Calculated properties

| crystal | symmetry | method | result |
|---|---|---|---|
| Tl2Mg3Te4 | Pm | r²SCAN+rVV10 | conventional cell volume (9 atoms) 308.0 Å³; volume per atom 34.22 Å³ |
| SrPtSb | P63/mmc | r²SCAN+rVV10 | volume of the unit cell 161.4 Å³; number of formula units Z 2; volume per atom 26.90 Å³ |
| AcBiK₂S₄ | P2/m | HSE06 | unit-cell volume 233.9 Å³; number of atoms in the cell 8 |
| bismuth selenide iodide | No. 62 | r²SCAN-L | conventional cell volume (Z = 4) 420.4 Å³ |
| Ti$_6$MoWCo$_4$ intermetallic | No. 139 | r2SCAN | cell volume V 333.6 Å³; number of formula units Z 2; volume per atom 13.90 Å³ |
| HfTaC2 | P4/mmm | PET-MAD-S 1.6 (machine-learned potential) | unit-cell volume 46.79 Å³; number of formula units Z 1; volume per atom 11.70 Å³ |
| YTlSe2 | R-3m | PBEsol | conventional cell volume (hexagonal axes) 333.3 Å³; number of formula units Z 3 |
| Ba$_2$SrGe$_6$ (barium strontium germanide) | No. 71 | r2SCAN | volume of the conventional unit cell (Z = 2) 551.0 Å³ |
| α-elemental tin | No. 227 | revTPSS | unit-cell volume 282.5 Å³; number of atoms in the cell 8 |
| Co$_2$SnGe$_2$ (cobalt tin germanide) | No. 164 | HSE06 | unit cell volume 74.77 Å³; number of atoms in the cell 5 |
| SrNiSeO$_6$ | No. 149 | MS1 | unit cell volume 113.0 Å³; number of atoms in the cell 9; volume per atom 12.55 Å³ |
| ordered LiAl$_{0.5}$Ga$_{0.5}$Se$_2$ | No. 82 | PET-OMAD-S (machine-learned potential) | volume of the conventional unit cell (16 atoms) 367.1 Å³ |
| KTlAu2I4 | I222 | r2SCAN | unit-cell volume (16 atoms) 631.5 Å³ |
| copper monoxide | No. 131 | PBE | volume of the unit cell (Z = 2) 44.72 Å³ |
| KNbO$_2$ (potassium niobium oxide) | No. 160 | LDA | volume of the conventional unit cell (hexagonal axes) 144.1 Å³; number of atoms in the cell 12 |
| Ni6GeSi | P4/mmm | PBE | unit cell volume (8 atoms) 88.84 Å³ |